Computed values

Task: estimate the r2SCAN+rVV10 result for C<sub>13</sub>H<sub>10</sub>N<sub>4</sub>O<sub>4</sub> (P-1).
Answer: hole mass (at 19° from a) 2.5 m_e, hole mass (at 14° from [11−1]) 9.6 m_e and hole mass (at 20° from [1−1−1]) 27 m_e

Q: What does r2SCAN+U+rVV10 give for PbMgMnCl<sub>6</sub> (P-31c)?
A: The hole mass (in the ab plane) is 2.0 m_e and the hole mass (along c) is 4.5 m_e.

Task: estimate the r2SCAN+rVV10 result for C5H5Br5 (P21/c).
Answer: hole mass (at 4° from a) 3.6 m_e, hole mass (along b) 5.2 m_e and hole mass (at 4° from the normal to the ab plane) 12 m_e

Q: What does DFT-r2SCAN give for Y<sub>2</sub>HfO<sub>5</sub> (C2/c)?
A: The hole mass (at 7° from the normal to the ab plane) is 1.8 m_e, the hole mass (at 7° from a) is 3.3 m_e and the hole mass (along b) is 4.7 m_e.

Q: What does r2SCAN+rVV10 give for K<sub>4</sub>H<sub>2</sub>S (I4<sub>1</sub>/amd)?
A: The hole mass (in the ab plane) is 27 m_e and the hole mass (along c) is 25 m_e.

Task: estimate the DFT-r2SCAN result for CuP<sub>3</sub>O<sub>9</sub> (P2<sub>1</sub>2<sub>1</sub>2<sub>1</sub>).
Answer: hole mass (along a) 7.4 m_e, hole mass (along c) 20 m_e and hole mass (along b) 25 m_e

Q: What does DFT-r2SCAN give for NaCr<sub>3</sub>V<sub>2</sub>Se<sub>8</sub> (C2/m)?
A: The hole mass (at 13° from [10−1]) is 1.2 m_e, the hole mass (along b) is 1.8 m_e and the hole mass (at 28° from [101]) is 3.0 m_e.

Q: What does DFT-r2SCAN give for rhombohedral AgBiSe<sub>2</sub> (R-3m)?
A: The hole mass (in the ab plane) is 0.27 m_e and the hole mass (along c) is 0.30 m_e.

Task: estimate the DFT-r2SCAN result for FrAm(SeO<sub>4</sub>)<sub>2</sub> (P-1).
Answer: hole mass (along b) 3.9 m_e

Task: estimate the r2SCAN+U result for Ca2ZnMnO5 (Cmc21).
Answer: hole mass (along a) 1.3 m_e, hole mass (along c) 2.8 m_e and hole mass (along b) 5.5 m_e

Q: What does r2SCAN+rVV10 give for SnP<sub>2</sub>O<sub>6</sub> (Pbca)?
A: The hole mass (along a) is 2.9 m_e, the hole mass (along b) is 5.3 m_e and the hole mass (along c) is 16 m_e.

Q: What does DFT-r2SCAN give for Li<sub>2</sub>CuBr<sub>3</sub> (Imm2)?
A: The hole mass (along a) is 1.1 m_e and the hole mass (along c) is 26 m_e.

Q: What does r2SCAN+rVV10 give for Na<sub>3</sub>ScNp<sub>2</sub>Se<sub>6</sub> (C2/m)?
A: The hole mass (along b) is 0.57 m_e, the hole mass (along a) is 0.61 m_e and the hole mass (normal to the ab plane) is 12 m_e.

Task: estimate the r2SCAN+U result for Bi2FeTiO6 (P1).
Answer: hole mass (at 18° from the normal to the bc plane) 5.7 m_e and hole mass (at 18° from [01−1]) 11 m_e

Task: estimate the r2SCAN+U result for NiRhRuO<sub>6</sub> (P-31c).
Answer: hole mass (in the ab plane) 4.8 m_e and hole mass (along c) 9.9 m_e

Q: What does r2SCAN+rVV10 give for K2Na2ThSe4 (C2/m)?
A: The hole mass (along b) is 1.0 m_e, the hole mass (at 6° from the normal to the ab plane) is 2.7 m_e and the hole mass (at 6° from a) is 19 m_e.

Q: What does r2SCAN+rVV10 give for C<sub>4</sub>H<sub>8</sub>Br<sub>4</sub>STe (P-1)?
A: The hole mass (at 10° from c) is 0.90 m_e, the hole mass (at 14° from a) is 2.1 m_e and the hole mass (at 6° from the normal to the ac plane) is 7.6 m_e.

Task: estimate the r2SCAN+rVV10 result for C19H10ClNO4 (Cc).
Answer: hole mass (at 8° from c) 1.4 m_e, hole mass (at 8° from the normal to the bc plane) 14 m_e and hole mass (along b) 17 m_e

Q: What does DFT-r2SCAN give for K<sub>2</sub>SnF<sub>6</sub> (P-3m1)?
A: The hole mass (in the ab plane) is 12 m_e and the hole mass (along c) is 10 m_e.

Q: What does r2SCAN+U give for NiCO<sub>3</sub> (Pnma)?
A: The hole mass (along b) is 3.4 m_e, the hole mass (along c) is 3.7 m_e and the hole mass (along a) is 4.0 m_e.

Task: estimate the r2SCAN+rVV10 result for C<sub>24</sub>H<sub>20</sub>N<sub>6</sub>O<sub>2</sub> (P-1).
Answer: hole mass (at 17° from [101]) 39 m_e

Q: What does r2SCAN+rVV10 give for TlYHgS<sub>3</sub> (Cmcm)?
A: The hole mass (along a) is 1.2 m_e, the hole mass (along b) is 1.2 m_e and the hole mass (along c) is 1.6 m_e.

Q: What does r2SCAN+rVV10 give for C3H5NS2 (P-1)?
A: The hole mass (at 16° from [1−11]) is 1.0 m_e, the hole mass (at 10° from [1−1−1]) is 1.1 m_e and the hole mass (at 16° from [110]) is 3.7 m_e.

Q: What does DFT-r2SCAN give for ordered Mg<sub>0.5</sub>Zn<sub>0.5</sub>O (R-3m)?
A: The hole mass (in the ab plane) is 2.0 m_e and the hole mass (along c) is 2.6 m_e.